Crystal & Symmetry & System & Functional & Remark & Result & measured \\
\hline
orthorhombic Ta$_{2}$Ni$_{5}$ & Ibam & - & r²SCAN & - & interband contribution to ε$_{2}$ at 3 eV 21; interband contribution to ε$_{2}$ at 5 eV 10 & - \\
BiAlF6 & R-3 & - & SevenNet-l3i5 (machine-learned potential) & - & lowest optical phonon frequency at Γ (imaginary shown as negative) 92.73 cm⁻¹ & - \\
monoclinic KAgCd$_{2}$Cl$_{6}$ & C2/c & - & r2SCAN+rVV10 & - & E_above_hull 105 meV/atom; cohesive energy per atom 2.83 eV atom⁻¹; density 3.42 g/cc & - \\
haydeeite (Cu$_{3}$Mg(OH)$_{6}$Cl$_{2}$) & - & - & r2SCAN+rVV10 & without LO-TO splitting & top zone-centre optical mode 3571 cm⁻¹ & - \\
hexagonal CoWAs$_{2}$ & P6$_{3}$/mmc & - & HSE06 & - & bulk modulus B$_{0}$ 201 GPa & - \\
hexagonal TaC$_{2}$ & P6/mmm & - & MS1 & - & calculated electronic band gap 0.00 eV & - \\
amorphous Ge24Se56S20 & - & - & r2SCAN+rVV10 & a learned potential made the glass & density 3.761 g/cc; Young's modulus 14.182 GPa; mean coordination number 2.483; average bond distance 2.328 Å; E$_{form}$ -0.154 eV atom⁻¹ & - \\
tetragonal SrIn$_{4}$ & I4/mmm & isolated Si solute atom & r²SCAN & it replaces In & solution enthalpy at the solid solubility limit 0.76 eV; solute relaxation volume -9.7 Å³ per solute atom & - \\
orthorhombic Ca$_{2}$CuAlO$_{5}$ & Ima2 & - & HSE06 & - & calculated direct gap E$_{g}$^dir 1.43 eV & - \\
trigonal lead iodide & P3m1 & 2D sheet, 2 layers & LDA & - & conduction band minimum below the vacuum level 4.20 eV & - \\
tetragonal Y$_{5}$RuAu$_{4}$ & P4/mmm & - & r²SCAN & - & width of the hyperbolic region 0.00 eV; mean interband ε″ (800–2500 nm) 29 & - \\
CsNaS & P-6m2 & - & r²SCAN & - & CBM effective mass 0.33 m_e & - \\
molybdenite (molybdenum disulfide) & P6$_{3}$/mmc & - & r²SCAN & - & ε$_{∞}$ (r2SCAN) 11.73 & electronic permittivity = 6.25 (2H, single crystal, along c, 298 K, infrared reflectance) \\
monoclinic Ag$_{2}$CdSiS$_{3}$Te & Cm & bromine-on-tellurium substitution (Br$_{Te}$), 1 in 4 & SOGGA & doubtful & total spin moment per cell 0.159 Bohr magnetons; maximum spin magnetic moment on a single atom 0.029 Bohr magnetons & - \\
monoclinic CdMnI$_{4}$ & C2/m & - & r2SCAN+U+rVV10 & - & NN Mn–I separation 2.93 Å; NN Cd–I separation 2.98 Å & - \\
triclinic KHSO$_{3}$ & P$\bar{1}$ & - & SCAN & - & CBM effective mass 1.52 m_e & - \\
YRu2Ga3 & P6/mmm & - & HSE06 & without LO-TO splitting & top zone-centre optical mode 293 cm⁻¹ & - \\
monoclinic CaLaMo$_{2}$O$_{6}$ & Pm & - & r²SCAN & - & Weiss temperature -328 K & - \\
tetragonal MgTaPt$_{2}$ & P4/mmm & - & TPSS & - & ΔE$_{f}$ -0.72 eV atom⁻¹ & - \\
hexagonal YIr$_{6}$Ge$_{3}$Si & P$\bar{6}$m2 & - & r²SCAN & - & Ge 4p orbital occupancy per atom 2.8; occupied Ge 4p band center relative to the Fermi level -4.67 eV; Si 3p orbital occupancy per atom 2.8; occupied Si 3p band center relative to the Fermi level -5.67 eV & - \\
orthorhombic La$_{3}$ZnN & Pnma & - & r2SCAN+rVV10 & - & resistivity–mean free path product along the worst axis 63.6 ×10⁻¹⁶ Ω m² & - \\
monoclinic C$_{8}$H$_{7}$KS$_{2}$ & P2$_{1}$/c & - & r2SCAN+rVV10 & - & average net Bader charge per K atom 0.83 e; average net Bader charge per C atom -0.10 e; average net Bader charge per H atom 0.05 e; average net Bader charge per S atom -0.20 e & - \\
monoclinic Ca$_{2}$LaBiO$_{6}$ & C2/m & - & SevenNet-0 (machine-learned potential) & - & bulk modulus B$_{0}$ 105 GPa & - \\
rhombohedral PbSn$_{4}$S$_{5}$ & R$\bar{3}$m & - & r²SCAN & - & density 5.609 g/cc; average nearest-neighbour interatomic distance 2.913 Å; a-axis length 4.132 Å; length of lattice vector c 50.61 Å; mean distance d$_{avg}$ of the 6 nearest atoms from the S site 2.922 Å & PbSn4S5 (montesite): density = 5.66 g/cm³ (natural, massive; species status uncertain) \\